| Compound | Symmetry | Theory | Result |
|---|---|---|---|
| Mg8S7Se | P3m1 | SevenNet-l3i5 (machine-learned potential) | unit-cell volume 377.3 Å³; number of formula units Z 1; volume per atom 23.58 Å³ |
| rhombohedral Cr2 Cu1 In1 Se6 | R3, rhombohedral | PBEsol | unit cell volume (hexagonal axes) 596.3 Å³; number of formula units Z 3 |
| orthorhombic Pd4 Ti1 V1 | Pmmm, orthorhombic | r²SCAN | cell volume V 88.68 Å³; number of atoms in the cell 6 |
| cubic Al1 Os3 | Fm-3m, cubic | AM05 | unit-cell volume 222.4 Å³; number of formula units Z 4 |
| rhombohedral Al2 As7 B1 Ga4 | R3m, rhombohedral | r²SCAN | cell volume (hexagonal axes, Z = 3) 904.3 Å³; volume per atom 21.53 Å³ |
| tetragonal In3 La1 Mg4 | P4/mmm, tetragonal | MS1 | volume of the conventional unit cell (Z = 1) 210.0 Å³; volume per atom 26.25 Å³ |
| orthorhombic Cd1 Mg3 Se4 | Pmm2, orthorhombic | PBEsol+D3(BJ) | unit cell volume (8 atoms) 206.1 Å³; volume per atom 25.77 Å³ |
| ZrTaAg | P4/nmm | MS2 | unit-cell volume (6 atoms) 112.9 Å³; volume per atom 18.82 Å³ |
| tetragonal Co2 Hf1 Si2 | I4/mmm, tetragonal | MS2 | volume of the unit cell 129.0 Å³; number of formula units Z 2 |
| cubic Ag1 Mg2 Sb1 | Fm-3m, cubic | PBEsol | volume of the unit cell 334.7 Å³; number of atoms in the cell 16; volume per atom 20.92 Å³ |
| AlPO4 | P21 | PBE | unit cell volume 194.0 Å³; number of atoms in the cell 12; volume per atom 16.17 Å³ |
| orthorhombic C2 Hf1 Nb2 | Immm, orthorhombic | r²SCAN | cell volume 138.9 Å³; number of formula units Z 2; volume per atom 13.89 Å³ |